Crystal	Space group	Case	Method	Remark	Total magnetic moment per atom [Bohr magnetons per atom]
monoclinic indium chromium selenide (InCr$_{5}$Se$_{8}$)	Cm	-	DFT (r2SCAN)	-	1.07
monoclinic magnesium osmium phosphide (Mg$_{3}$Os$_{2}$P$_{2}$)	C2/m	-	DFT (r2SCAN)	-	0.00
huanghoite (BaC$_{2}$CeFO$_{6}$)	-	-	r2SCAN+U	-	0.09
trigonal GaGeO$_{3}$	P$\bar{3}$1m	-	hybrid DFT (HSE06)	-	0.00
hexagonal C$_{2}$SbSc$_{4}$Zn	P$\bar{6}$m2	-	DFT (r2SCAN)	-	0.14
tetragonal BrCs$_{2}$I$_{5}$Pa	I4mm	-	r2SCAN+rVV10	-	0.00
tetragonal AsCrCuO$_{6}$	P4$_{2}$nm	-	r2SCAN+U	-	0.00
rhombohedral intermetallic Ru$_{4}$Co	R$\bar{3}$m	(0001) facet, slab thickness = 10.6 Å	DFT (PBEsol)	doubtful	0.23
cubic cesium neptunium bromide (Cs$_{2}$NpBr$_{6}$)	Fm$\bar{3}$m	-	r2SCAN+U	-	0.00
orthorhombic zirconium copper germanide (Zr$_{3}$Cu$_{4}$Ge$_{4}$)	Immm	-	DFT (r2SCAN)	-	0.00
triclinic Rb$_{2}$Cu(H$_{2}$P$_{2}$O$_{7}$)$_{2}$·2H$_{2}$O	P$\bar{1}$	-	DFT (r2SCAN)	-	0.03
hexagonal scandium aluminum nitride (ScAl$_{6}$N$_{7}$)	P6$_{3}$	-	DFT (r2SCAN)	-	0.00
hexagonal AsF$_{5}$MnSr$_{3}$	P6$_{3}$mc	-	r2SCAN+U	-	0.00
cubic thallium calcium plutonium oxide (Tl$_{4}$CaPu$_{3}$O$_{12}$)	Im$\bar{3}$m	-	DFT (r2SCAN)	-	0.30
tetragonal cesium iron fluoride (Cs$_{2}$FeF$_{5}$)	P4/mmm	-	hybrid DFT (HSE06)	-	0.00
monoclinic rubidium protactinium neptunium selenide (Rb$_{2}$PaNpSe$_{4}$)	P2/m	-	r2SCAN+rVV10	-	0.00